At the hybrid DFT (HSE06) level, CdBe₃Te₄ (I4̄2m, tetragonal) shows a cell volume (16 atoms) of 402.2 Å³.
According to r²SCAN+rVV10, Cu₂SiSeS₂ (Imm2, orthorhombic) has a cell volume (12 atoms) of 219.7 Å³.
According to DFT (r2SCAN), Chevrel-phase NdMo₆S₈ has a cell volume (hexagonal axes) of 835.6 Å³ and a number of formula units Z of 3.
According to SevenNet-l3i5 (machine-learned potential), YSc₂GaN₄ (I4/mmm, tetragonal) has a cell volume of 192.8 Å³ and a number of formula units Z of 2.